Calculated properties

PdCoNiRhO6 (space group R3) by r2SCAN (remark: doubtful: the gap is so narrow that the bands may be inverted) => hole mass (harmonic mean over directions) 1.986 m_e
CsAgAu2Se2 (space group C2/m, monoclinic), (001) in-plane biaxial strain of +1.6% by r2SCAN => hole mass (harmonic mean over directions) 0.502 m_e, energy relative to the unstrained cell 0.812 meV/atom, mean in-plane stress, positive in tension 0.249 GPa
MgIn2Te4 (space group P-42m) by r2SCAN => hole mass (harmonic mean over directions) 0.357 m_e
In3Ga3SeS2Te3 (space group P1, triclinic) by r2SCAN+D3(BJ) => hole mass (harmonic mean over directions) 0.296 m_e, highest zone-centre vibration of the computed cell 303.1 cm⁻¹, energy of mixing from InGaSeTe and InGaSTe in the Cm structure -0.152 meV/atom
AlBN2 (space group Pmma) by r2SCAN (remark: doubtful) => hole mass (harmonic mean over directions) 1.907 m_e
TaBiO5 (space group C2/c, monoclinic) by BLYP => hole mass (harmonic mean over directions) 2.647 m_e
C10H8BrN3O2 (space group P21/m) by HSE06+D3(BJ) (remark: doubtful: the k-points may have missed a band edge, or a crossing of bands) => hole mass (harmonic mean over directions) 4.369 m_e
NbRhGe (space group F-43m, cubic) by MS0 => hole mass (harmonic mean over directions) 0.435 m_e